At the r²SCAN+rVV10 level, the strontium copper silver antimonide Sr2CuAgSb2 (P-6m2, hexagonal) shows an energy above hull of 21 meV/atom, a cohesive energy of 3.63 eV/atom, a density of 6.06 g/cm³ and a formation energy with spin-orbit coupling of -0.829 eV/atom.
At the r²SCAN level, intermetallic ScAgGa (Imm2, orthorhombic) shows a reflectance (450 nm) of 41 %, a reflectance (550 nm) of 49 %, a reflectance (633 nm) of 57 % and a reflectance (650 nm) of 57 %.
According to r²SCAN, a substitutionally disordered alloy of V0.75La0.25Pd3 (Pm-3m, cubic) has a mean nearest neighbour distances (V–Pd) of 2.78 Å and a mean nearest neighbour distances (La–Pd) of 2.90 Å.
According to r²SCAN, intermetallic La5Rh2Bi (I4/mcm, tetragonal) has a magnetisation of 0.031 T and a spin polarisation at Fermi level of -20 %.